First-principles data

vdW-DF-cx run on orthorhombic Sr2PtH6 (110) [Cmce], 10.2 Å thick (remark: doubtful: it includes the strain energy of another functional's geometry) finished: surface formation energy = 0.81 J/m^2
r²SCAN run on MgS [Cm], (100) surface finished: surface formation energy = 0.49 J/m^2
r2SCAN+rVV10 run on orthorhombic I (021) (remark: perhaps lowered by a distortion) finished: surface formation energy = 0.18 J/m^2
r2SCAN+U run on geikielite (MgTiO3) [R-3], (0001) surface plane finished: surface formation energy = 1.21 J/m^2